First-principles data

When Hf0.95Si0.05O0.8N0.8 glass is calculated with r2SCAN+rVV10 (remark: a learned potential made the glass), the k_min(300 K) in the Cahill-Pohl model is 0.94 W/mK, the high-T Cahill-Watson-Pohl minimum thermal conductivity is 1.0 W/mK, the speed of sound (longitudinal) is 4.96 km/s and the transverse elastic wave velocity is 2.58 km/s.
We ran r2SCAN + spin-orbit coupling on electron transport in Nb2Mg2O7 [P-1] (remark: The electrons are so heavy that they may hop rather than move in bands, which the calculation assumes) and found that its S at carrier concentration 1e+18 cm⁻³ and T = 300 K is -705 μV K⁻¹, its S at carrier concentration 1e+19 cm⁻³ and T = 300 K is -506 μV K⁻¹, its S at carrier concentration 1e+20 cm⁻³ and T = 300 K is -310 μV K⁻¹ and its S at carrier concentration 1e+21 cm⁻³ and T = 300 K is -126 μV K⁻¹.